Computed values

Task: estimate the r2SCAN result for Cs2Ca2PAs (I-4m2).
Answer: mean electron effective mass 0.55 m_e

Task: estimate the LDA result for C5FeO5 (C2/c) (at 3 GPa).
Answer: mean electron effective mass 4.09 m_e

Task: estimate the PBEsol result for Zn2AlGaP2O2 (Pc).
Answer: mean electron effective mass 0.18 m_e

Q: What does optB86b-vdW give for zirconium trisulfide (Cmcm)?
A: The mean electron effective mass is 0.74 m_e.

Task: estimate the r²SCAN+U result for CrZrTaO6 (P42nm).
Answer: mean electron effective mass 1.50 m_e

Task: estimate the r²SCAN+rVV10 result for Bi2ZnF12 (P-1).
Answer: mean electron effective mass 0.83 m_e

Q: What does PBEsol give for AlIn2AuO6 (P-1)?
A: The mean electron effective mass is 0.26 m_e.

Task: estimate the r²SCAN+rVV10 result for 1T-tin diselenide (P-3m1).
Answer: mean electron effective mass 0.35 m_e
In experiments on it, the electron mass is 2.9 m_e (trigonal, density-of-states).